Simulation summary

Calculations on orthorhombic TiPd martensite with LDA yield a cell volume of 58.64 Å³, a number of formula units Z of 2 and a volume per atom of 14.66 Å³.
Calculations on A-type yttrium oxide with vdW-DF-cx yield a cell volume (Z = 1) of 67.00 Å³.
With HSE06+D3, we obtain for BiBr3 (bismuth bromide) in R-3c a cell volume (hexagonal axes, Z = 6) of 778.1 Å³ and a volume per atom of 32.42 Å³.
Calculations on RbTlO2 in R-3m with HSE06 yield a cell volume (hexagonal axes) of 199.9 Å³ and a number of atoms in the cell of 12.
With EAM (force field), we obtain for W5Ti3 in P-4m2 a cell volume (Z = 1) of 134.9 Å³ and a volume per atom of 16.86 Å³.
With r2SCAN+SOC, we obtain for Hf2TiMoN4 in P2/m a cell volume (Z = 1) of 85.86 Å³.
Calculations on CdIn4P4S in R3m with PBEsol yield a cell volume (hexagonal axes) of 758.9 Å³ and a number of formula units Z of 3.
With HSE06, we obtain for Ge3Sn2SeTe4 in Imm2 a cell volume of 573.8 Å³, a number of atoms in the cell of 20 and a volume per atom of 28.69 Å³.
Calculations on Pb2HfRuO6 in C2/m with PBEsol yield a cell volume (Z = 2) of 257.1 Å³.
Calculations on MgZn3Cd2O6 in Cm with PBE+D3 yield a cell volume of 328.1 Å³ and a number of atoms in the cell of 24.
With r2SCAN, we obtain for Ta4NbVN6 in P-6 a cell volume (Z = 1) of 133.2 Å³ and a volume per atom of 11.10 Å³.
Calculations on CaAlCl6 in Fm-3m with PBEsol yield a cell volume of 988.2 Å³, a number of formula units Z of 4 and a volume per atom of 30.88 Å³.
Calculations on HfFe4Co in F-43m with LDA yield a cell volume of 282.1 Å³ and a number of formula units Z of 4.
With r2SCAN, we obtain for Mg2Ti3Ga2C2 in P-3m1 a cell volume (Z = 1) of 133.7 Å³.
Calculations on Na3BrI2 in P-3m1 with PBE yield a cell volume (6 atoms) of 193.9 Å³.
Calculations on AgAl5 in P4/mmm with HSE06 yield a cell volume (Z = 1) of 98.93 Å³.